First-principles data

crystal & space group & method & result \\
\hline
YScB2N4 & Cm & SevenNet-0 (machine-learned potential) & unit-cell volume 196.6 Å³; number of formula units Z 2 \\
TiBiFe₂O₆ & R3 & PBEsol & unit cell volume (hexagonal axes, 30 atoms) 338.1 Å³ \\
Zr₃Si₃N₈ & Imm2 & PET-MAD-S 1.6 (machine-learned potential) & cell volume 328.6 Å³; number of formula units Z 2; volume per atom 11.74 Å³ \\
Lu3ScV4O16 & C222 & PBE+U & cell volume V (Z = 2) 616.3 Å³ \\
Li4PH & I41/a & PBE & cell volume V (Z = 4) 341.1 Å³ \\
antiperovskite Sc3BIn & Pm-3m & PET-MAD-S 1.6 (machine-learned potential) & conventional cell volume 102.8 Å³; number of formula units Z 1 \\
Mg2Zn2SeTe3 & P3m1 & SevenNet-0+D3(BJ) (machine-learned potential) & volume of the unit cell (8 atoms) 230.8 Å³; volume per atom 28.85 Å³ \\
Nb₂Ga₂C & R3̄m & r2SCAN & cell volume (hexagonal axes) 234.1 Å³; number of formula units Z 3 \\
SrCa₂PbTe₂Se₂ & P2/m & PBEsol & unit cell volume 242.9 Å³; number of atoms in the cell 8 \\
CrWN2 & P-6m2 & PBEsol & unit-cell volume (Z = 1) 36.48 Å³; volume per atom 9.120 Å³ \\
Zn₂Pt₃O₈ & C2/m & r2SCAN & conventional cell volume 300.6 Å³; number of formula units Z 2 \\
K₂LiF₃ & C2/c & r2SCAN & unit cell volume 377.8 Å³; number of atoms in the cell 24; volume per atom 15.74 Å³ \\